Simulation summary

* Sr2HoSbO6 (P21/c): HSE06 hybrid DFT high-frequency dielectric constant 3.58, index of refraction (n) 1.89, refractive index anisotropy (Δn) 0.008, normal-incidence reflectivity from ε∞ 0.095, high-frequency polarizability α∞ 15.4 Å³ per formula unit
* CdHgS2 (P3m1, trigonal): HSE06 hybrid DFT high-frequency dielectric constant 6.27, index of refraction (n) 2.50, refractive index anisotropy (Δn) 0.026, normal-incidence reflectivity from ε∞ 0.184, high-frequency polarizability α∞ 15.4 Å³ per formula unit
* Ca3MnNiO6 (R-3c, rhombohedral): HSE06 hybrid DFT high-frequency dielectric constant 4.27, index of refraction (n) 2.07, refractive index anisotropy (Δn) 0.163, normal-incidence reflectivity from ε∞ 0.121, high-frequency polarizability α∞ 15.7 Å³ per formula unit
* BaSiF6 (R-3m): HSE06 hybrid DFT high-frequency dielectric constant 2.12, index of refraction (n) 1.46, refractive index anisotropy (Δn) 0.023, normal-incidence reflectivity from ε∞ 0.035, high-frequency polarizability α∞ 6.78 Å³ per formula unit
* Zr3TiGe4O12 (Pm): r2SCANh high-frequency dielectric constant 4.70, minimum optical phonon frequency at q = 0 81 cm^-1, highest phonon frequency at Γ with the non-analytical term correction 789 cm^-1
* FeMn2NbO6 (R3, rhombohedral): HSE06 hybrid DFT high-frequency dielectric constant 5.31, index of refraction (n) 2.30, refractive index anisotropy (Δn) 0.155, normal-incidence reflectivity from ε∞ 0.156, high-frequency polarizability α∞ 15.7 Å³ per formula unit
* O3Sb2 (Pccn, orthorhombic): HSE06 hybrid DFT high-frequency dielectric constant 4.57, index of refraction (n) 2.14, refractive index anisotropy (Δn) 0.182, normal-incidence reflectivity from ε∞ 0.131, high-frequency polarizability α∞ 11.1 Å³ per formula unit [lab value: refractive index 2.35 (orthorhombic, at 589 nm), size of the birefringence 0.17 (valentinite, single crystal)]
* AgBaS3Y (Cmcm, orthorhombic): HSE06 hybrid DFT high-frequency dielectric constant 5.56, index of refraction (n) 2.36, refractive index anisotropy (Δn) 0.123, normal-incidence reflectivity from ε∞ 0.163, high-frequency polarizability α∞ 21.1 Å³ per formula unit